compound, space group, case, theory, remark, result
interface between a-B₂Ba₂O₅ and 4H-SiC, -, -, r²SCAN, a learned potential made the glass, volumetric mass density of the gate dielectric 4.047 g/cm^3; high-frequency dielectric constant of the insulator 2.710
UYO₄, P4/mmm, +1.6% biaxial strain in the (001) plane, GGA-PBEsol, doubtful, DOS near EF (about ±0.2 eV) 0.834 states/eV per atom; spin polarization ratio near the Fermi energy 97.88 %
Cr₃VMo₂Nb₂C₄, I4mm, -, TPSS, -, DOS near EF (about ±0.4 eV) 0.637 states/eV per atom
AlCd₂AgO₄, I-42m, "point defect V_Ag, in equilibrium with the phases into which the crystal would decompose", r2SCAN with HSE06 band edges, further charges may be stable, defect formation enthalpy with the Fermi energy at midgap 1.01 eV
Rh₄NiCo₃, I4/mmm, -, r²SCAN, -, minimum cobalt–rhodium bond distance d_min 2.58 angstrom; minimum nickel–rhodium bond distance d_min 2.58 angstrom
CaNiAs2, I-4m2, -, r²SCAN, -, avg. Im ε_inter for λ from 800 to 2500 nm 16
BeCd₂Te₃, Cmc2₁, -, G₀W₀@r2SCAN (with r2SCAN's spin-orbit coupling added), -, "calculated Eg^dir (G0W0+SOC) 2.35 eV; calculated ΔEg (direct minus fundamental, SOC-corrected G0W0) 0.00 eV"
cubic Dy₂O₃, -, "point defect Na_Dy, site 8a at 0 0 0", r2SCAN with HSE06 band edges, further charges may be stable, emission bandwidth at 300 K for electron capture by a center of charge -1 0.63 eV
ScFeTeO₆, P4₂nm, -, r2SCAN+U, -, in-plane (ab) electron effective mass 17 m_e; electron effective mass along the c axis 1.6 m_e
FeGeO₃F, Amm2, -, r2SCAN+U, -, largest atomic magnetic moment 3.90 μB; magnetic polarization J 0.00 T; energy change from FM to the most stable non-FM ordering -56 meV per magnetic atom
Dy₃SbO₆, I2₁3, (100) face, r²SCAN, -, surface energy per unit area 2.0 J/m^2
LaCuZn4, P-6m2, -, r²SCAN, -, reflectance at a wavelength of 450 nm 63 %; reflectance at a wavelength of 550 nm 58 %; reflectance at a wavelength of 633 nm 56 %; reflectance at a wavelength of 650 nm 56 %